First-principles data

According to DFT-r2SCAN, cubic MgZrRhAl (F-43m, #216) (remark: signs depend on the cell's orientation) has a second harmonic generation (SHG) coefficient d14 of -93.8 pm/V.

At the DFT-r2SCAN level, monoclinic In3HfF7 (Cm, #8) (remark: signs depend on the cell's orientation) shows a second harmonic generation (SHG) coefficient d33 of 11.1 pm/V, a second harmonic generation (SHG) coefficient d13 of -3.96 pm/V, a second harmonic generation (SHG) coefficient d11 of -2.17 pm/V, a second harmonic generation (SHG) coefficient d12 of -0.99 pm/V, a second harmonic generation (SHG) coefficient d31 of 0.80 pm/V and a second harmonic generation (SHG) coefficient d32 of -0.06 pm/V.

According to DFT-r2SCAN, β-Ag3VO4 (remark: signs depend on the cell's orientation) has a second harmonic generation (SHG) coefficient d14 of -9.80 pm/V.

At the DFT-r2SCAN level, orthorhombic La3SiO2N3 (Fmm2, #42) (remark: signs depend on the cell's orientation) shows a second harmonic generation (SHG) coefficient d33 of 5.02 pm/V, a second harmonic generation (SHG) coefficient d32 of -2.14 pm/V and a second harmonic generation (SHG) coefficient d31 of -1.51 pm/V.

At the DFT-r2SCAN level, triclinic IrSi3As2 (P1, #1) (remark: signs depend on the cell's orientation) shows a second harmonic generation (SHG) coefficient d32 of -8.65 pm/V, a second harmonic generation (SHG) coefficient d23 of -8.04 pm/V, a second harmonic generation (SHG) coefficient d31 of -3.43 pm/V and a second harmonic generation (SHG) coefficient d22 of -0.48 pm/V.

According to DFT-r2SCAN, tetragonal ordered In2.5Ga0.5F4 (I-4, #82) (remark: signs depend on the cell's orientation) has a second harmonic generation (SHG) coefficient d31 of -3.19 pm/V and a second harmonic generation (SHG) coefficient d14 of 1.07 pm/V.

According to DFT-r2SCAN, MgZnSe2 (I-42d) (remark: signs depend on the cell's orientation) has a second harmonic generation (SHG) coefficient d14 of 9.82 pm/V.

According to DFT-r2SCAN, rhombohedral Li2ZrTeO6 (R3, #146) (remark: signs depend on the cell's orientation) has a second harmonic generation (SHG) coefficient d33 of -3.01 pm/V, a second harmonic generation (SHG) coefficient d22 of 1.51 pm/V, a second harmonic generation (SHG) coefficient d31 of 0.86 pm/V and a second harmonic generation (SHG) coefficient d11 of 0.38 pm/V.

At the DFT-r2SCAN level, triclinic BaCu2SiSe3S (P1, #1) (remark: signs depend on the cell's orientation) shows a second harmonic generation (SHG) coefficient d32 of 2.84 pm/V, a second harmonic generation (SHG) coefficient d23 of -2.25 pm/V, a second harmonic generation (SHG) coefficient d31 of 1.34 pm/V and a second harmonic generation (SHG) coefficient d33 of -1.20 pm/V.

According to DFT-r2SCAN, tetragonal ordered Ga0.5Al0.5Sb (P-4m2, #115) (remark: signs depend on the cell's orientation) has a second harmonic generation (SHG) coefficient d31 of -160 pm/V.

According to DFT-r2SCAN, FeTa2S6 (Cm) (remark: signs depend on the cell's orientation) has a second harmonic generation (SHG) coefficient d11 of -76.6 pm/V, a second harmonic generation (SHG) coefficient d12 of 76.2 pm/V, a second harmonic generation (SHG) coefficient d13 of -6.38 pm/V, a second harmonic generation (SHG) coefficient d33 of 5.58 pm/V, a second harmonic generation (SHG) coefficient d32 of 3.45 pm/V and a second harmonic generation (SHG) coefficient d31 of -0.72 pm/V.

At the DFT-r2SCAN level, orthorhombic KZnPO4 (Pna21, #33) (remark: signs depend on the cell's orientation) shows a second harmonic generation (SHG) coefficient d32 of 0.86 pm/V, a second harmonic generation (SHG) coefficient d33 of -0.72 pm/V and a second harmonic generation (SHG) coefficient d31 of -0.22 pm/V.

According to DFT-r2SCAN, Ag2CdSiSeS3 (Cm) (remark: signs depend on the cell's orientation) has a second harmonic generation (SHG) coefficient d31 of 11.1 pm/V, a second harmonic generation (SHG) coefficient d32 of -6.16 pm/V, a second harmonic generation (SHG) coefficient d13 of 5.46 pm/V, a second harmonic generation (SHG) coefficient d11 of 3.26 pm/V, a second harmonic generation (SHG) coefficient d33 of 1.31 pm/V and a second harmonic generation (SHG) coefficient d12 of 1.29 pm/V.

According to DFT-r2SCAN, cubic MoSBr (F-43m, #216) (remark: signs depend on the cell's orientation) has a second harmonic generation (SHG) coefficient d14 of 31.3 pm/V.

At the DFT-r2SCAN level, CdBeTe2 (I-42d) (remark: signs depend on the cell's orientation) shows a second harmonic generation (SHG) coefficient d14 of 32.3 pm/V.

According to DFT-r2SCAN, sulvanite-type Cu3TaS4 (remark: signs depend on the cell's orientation) has a second harmonic generation (SHG) coefficient d14 of -6.70 pm/V.

According to DFT-r2SCAN, NaZn(CO3)(OH) (Pc) (remark: signs depend on the cell's orientation) has a second harmonic generation (SHG) coefficient d32 of -1.81 pm/V, a second harmonic generation (SHG) coefficient d33 of 1.39 pm/V, a second harmonic generation (SHG) coefficient d13 of -0.55 pm/V, a second harmonic generation (SHG) coefficient d11 of -0.32 pm/V, a second harmonic generation (SHG) coefficient d12 of -0.06 pm/V and a second harmonic generation (SHG) coefficient d31 of 0.01 pm/V.

At the DFT-r2SCAN level, Janus SnSeS (P3m1, #156) (remark: signs depend on the cell's orientation) shows a second harmonic generation (SHG) coefficient d22 of -13.6 pm/V, a second harmonic generation (SHG) coefficient d33 of -12.7 pm/V and a second harmonic generation (SHG) coefficient d31 of -6.30 pm/V.

According to DFT-r2SCAN, rhombohedral CaZr(SO4)3 (R3c, #161) (remark: signs depend on the cell's orientation) has a second harmonic generation (SHG) coefficient d22 of 0.88 pm/V, a second harmonic generation (SHG) coefficient d33 of -0.73 pm/V and a second harmonic generation (SHG) coefficient d31 of 0.67 pm/V.

At the DFT-r2SCAN level, orthorhombic CdSb2 (Pna21, #33) (remark: signs depend on the cell's orientation) shows a second harmonic generation (SHG) coefficient d33 of -70.1 pm/V, a second harmonic generation (SHG) coefficient d32 of -68.7 pm/V and a second harmonic generation (SHG) coefficient d31 of 59.8 pm/V.

At the DFT-r2SCAN level, orthorhombic ScNbIr2Sb2 (Pmn21, #31) (remark: signs depend on the cell's orientation) shows a second harmonic generation (SHG) coefficient d31 of 36.8 pm/V, a second harmonic generation (SHG) coefficient d32 of -35.2 pm/V and a second harmonic generation (SHG) coefficient d33 of -30.7 pm/V.

According to DFT-r2SCAN, tetragonal BaCuAsS4 (I-4, #82) (remark: signs depend on the cell's orientation) has a second harmonic generation (SHG) coefficient d31 of -102 pm/V and a second harmonic generation (SHG) coefficient d14 of -51.0 pm/V.

According to DFT-r2SCAN, cubic Cd3BeSe4 (P-43m, #215) (remark: signs depend on the cell's orientation) has a second harmonic generation (SHG) coefficient d14 of 19.0 pm/V.

According to DFT-r2SCAN, trigonal ZnS (P3m1, #156) (remark: signs depend on the cell's orientation) has a second harmonic generation (SHG) coefficient d33 of 11.4 pm/V, a second harmonic generation (SHG) coefficient d31 of -4.99 pm/V and a second harmonic generation (SHG) coefficient d22 of 0.00 pm/V.

According to DFT-r2SCAN, rhombohedral ordered Ga0.5Al0.5P (R3m, #160) (remark: signs depend on the cell's orientation) has a second harmonic generation (SHG) coefficient d33 of 28.0 pm/V, a second harmonic generation (SHG) coefficient d22 of -24.1 pm/V and a second harmonic generation (SHG) coefficient d31 of -16.7 pm/V.

At the DFT-r2SCAN level, trigonal Ag2HPO4 (P3112, #151) (remark: signs depend on the cell's orientation) shows a second harmonic generation (SHG) coefficient d22 of -1.33 pm/V.

At the DFT-r2SCAN level, triclinic SrCaAl2Si2N6 (P1, #1) (remark: signs depend on the cell's orientation) shows a second harmonic generation (SHG) coefficient d23 of -0.33 pm/V, a second harmonic generation (SHG) coefficient d32 of 0.13 pm/V, a second harmonic generation (SHG) coefficient d14 of -0.11 pm/V and a second harmonic generation (SHG) coefficient d33 of -0.03 pm/V.

According to DFT-r2SCAN, triclinic ZnIn2Te3Se (P1, #1) (remark: signs depend on the cell's orientation) has a second harmonic generation (SHG) coefficient d13 of 4.69 pm/V, a second harmonic generation (SHG) coefficient d16 of -3.44 pm/V, a second harmonic generation (SHG) coefficient d33 of 3.12 pm/V and a second harmonic generation (SHG) coefficient d22 of 0.57 pm/V.

According to DFT-r2SCAN, AgAlGeSe4 (I-4) (remark: signs depend on the cell's orientation) has a second harmonic generation (SHG) coefficient d14 of -39.1 pm/V and a second harmonic generation (SHG) coefficient d31 of 1.57 pm/V.

According to DFT-r2SCAN, CaLaGa3OS6 (P21) (remark: signs depend on the cell's orientation) has a second harmonic generation (SHG) coefficient d14 of 4.52 pm/V, a second harmonic generation (SHG) coefficient d23 of 0.95 pm/V, a second harmonic generation (SHG) coefficient d16 of 0.36 pm/V and a second harmonic generation (SHG) coefficient d22 of -0.24 pm/V.

According to DFT-r2SCAN, tetragonal Li2SrSnS4 (I-42m, #121) (remark: signs depend on the cell's orientation) has a second harmonic generation (SHG) coefficient d14 of -7.99 pm/V.